Computed values

BiIn$_{31}$O$_{48}$ (R3); r²SCANh; cell volume (hexagonal axes): 3053 Å³; number of formula units Z: 3
ErAl$_2$Ge$_2$ (P-3m1); r2SCAN; unit cell volume (Z = 1): 101.3 Å³; volume per atom: 20.27 Å³
Sc$_4$IrAg$_2$Zn (R-3m); BEEF-vdW; unit cell volume (hexagonal axes, Z = 3): 461.3 Å³
cubic perovskite SrTiO$_3$; WC; cell volume: 59.04 Å³; number of formula units Z: 1